Computed values

Within r²SCAN+U, rhombohedral BiFeO3 in R3m, No. 160 is found to have an axial strain ε_a (%) at a volume strain of 1% of 0.27 and a percentage change in lattice constant c for a volume change of 1% of 0.46.

Within DFT-r2SCAN, orthorhombic Rb3MoH7 in Fmm2, No. 42 is found to have an enthalpy of formation of -0.21 eV/atom.

Within PET-OMat-S (machine-learned potential), orthorhombic Sc3Sb2Te in Immm, No. 71 is found to have an average volume per atom of 25.6 Å³ per atom.

Within r²SCAN+rVV10, monoclinic C18H20N2 in P21/c, No. 14 is found to have an E above hull of 158 meV/atom, an atomization energy per atom of 4.90 eV/atom and a density of 1.28 g/cc.

Within r²SCAN+rVV10 with HSE06 band edges, a bromine-for-sulfur substitution (Br(S)) in rhombohedral Tl3SbS3 in R3m, No. 160 (in the growth that favours it most) (remark: further charges may be stable) is found to have a formation energy in the +1 charge state with the Fermi level at the valence band maximum of -0.28 eV and a formation energy in the -1 charge state with the Fermi level at the valence band maximum of 3.24 eV.

Within DFT-r2SCAN, orthorhombic HfNbTa2Ge2 in Cmcm, No. 63 (remark: doubtful: the cell and its end members may not have kept one structure) is found to have a HfTaGe–NbTaGe mixing energy (I4/mmm endmembers as reference) of -7.108 meV/atom.

Within HSE06+SOC, holes in the valence band of monoclinic SrBiO3 in C2/m, No. 12 is found to have a thermopower S with 1e+18 carriers/cm³ at 600 K of 695 uV/K, a thermopower S with 1e+19 carriers/cm³ at 600 K of 497 uV/K, a thermopower S with 1e+20 carriers/cm³ at 600 K of 300 uV/K and a thermopower S with 1e+21 carriers/cm³ at 600 K of 112 uV/K.

Within r²SCAN+U, SrMnSeO6 in P312 is found to have a DOS effective mass m_d* of the conduction band of 2.3 m_e, an effective density of states in the conduction band at 300 K of 8.8e+19 per cm³, a splitting between the lowest CB and the next like-spin CB of 0.13 eV, a hole effective mass m_h* of 17 m_e, a DOS effective mass m*_DOS (holes) of 11 m_e and a N_V (300 K) of 9.5e+20 per cm³.